First-principles data

Formula & Space group & Case & measured & Functional & Remark & Result \\
\hline
Ta2PdPt6 & C2/m & - & - & r2SCAN & - & Pt–Pt nearest-neighbor distance 2.66 angstrom; distance between the nearest tantalum and platinum atoms 2.71 angstrom; distance between the nearest palladium and platinum atoms 2.76 angstrom \\
Zr5InSb3 & P63/mcm & - & - & r2SCAN & - & real relative permittivity (n² − k²) at 633 nm -1.4; imaginary relative permittivity (2nk) at 633 nm 21 \\
La2ScAg3 & P4/mmm & - & - & r2SCAN & - & width of the photon-energy range with hyperbolic dispersion 0.00 eV; mean imaginary part of the interband dielectric function from 800 to 2500 nm 31 \\
SrTa2O6 & P-31m & - & - & r2SCAN + SOC & - & VB spin splitting 0.00 meV; k-linear spin-splitting coefficient of the valence band 0.00 eV Å; CB spin splitting 0.00 meV; spin-splitting parameter α of the conduction band 0.00 eV Å \\
K3Zn2F9 & P-3m1 & - & - & r2SCAN & - & real relative permittivity (n² − k²) at 633 nm 0.44; imaginary relative permittivity (2nk) at 633 nm 0.79 \\
cubic LaMg2(110)/cubic Bi4Si3O12(110) & - & - & - & r2SCAN+rVV10 & this method failed a lab check: work of separation & work per unit area to separate the interface into two free surfaces 3.35 J/m2 \\
Fe4CoAl2(0001) slab & R-3m & 17.3 Å slab & - & vdW-DF2 & - & work function 4.70 eV \\
Mg2V3O8 & P6_3mc & - & - & r2SCAN+U & - & bulk modulus K 152 GPa \\
TiRuRhIr & Pmmm & - & - & r2SCAN & - & titanium electric field gradient (V_zz) -0.63 ×10²¹ V/m²; titanium electric field gradient (EFG) asymmetry parameter 0.58; magnitude of the Ti quadrupole coupling constant 3.76 MHz; position of the highest-frequency peak in the titanium NQR spectrum 0.777 MHz \\
ordered WIn0.5Ga0.5O4 & Imm2 & at 1.5 gigapascals & - & HSE06 & - & V/N 11.2 Å^3/atom \\
stannite Cu2ZnSnSe4 & - & (110) biaxial strain, ε_∥ = +2%, ε_⊥ = 0 & unstrained Cu2ZnSnSe4 (kesterite): band gap = 1.0 eV (direct) & HISS & - & calculated energy band gap 1.09 eV \\
a-BC:H (37 at.% B, 31 at.% C and 32 at.% H, 2.208 g/cm3) & - & - & - & r2SCAN+rVV10 & a learned potential made the glass; the glass is under strong stress & average BEC of B 0.81 e; average BEC of C -0.91 e; average BEC of H -0.09 e \\
1T-TiS2 & P-3m1 & holes & - & r2SCAN + SOC & The undoped crystal's own electrons and holes change the coefficient by 10 μV/K or more up to 10¹⁹ per cm³ at 300 K, up to 10²⁰ at 600 K and up to 10²⁰ at 900 K, and the second set's often at heavier doping and lower temperature too. Those values hang on the gap, and on giving electrons and holes the same relaxation time. r2SCAN usually makes a gap too narrow. HSE06 gives these bands a gap of 0.57 eV & thermoelectric power at 300 K and a carrier density of 1e+18 cm⁻³ 132 μV/K; thermoelectric power at 300 K and a carrier density of 1e+19 cm⁻³ 211 μV/K; thermoelectric power at 300 K and a carrier density of 1e+20 cm⁻³ 125 μV/K; thermoelectric power at 300 K and a carrier density of 1e+21 cm⁻³ 43 μV/K \\
ZrAsTe & Immm & - & - & r2SCAN & - & E_f -1.02 eV per atom \\
Sc3AgN & P4/mbm & - & - & r2SCAN & - & volume-normalized absorption cross section of a small nanosphere in water (400–700 nm) 18 μm²/μm³; volume-normalized absorption cross section of a small nanosphere in water (700–1350 nm) 7.5 μm²/μm³ \\
ZrIrSi & Pnma & (112) surface & - & r2SCAN & - & γ_surf 2.15 J/m2 \\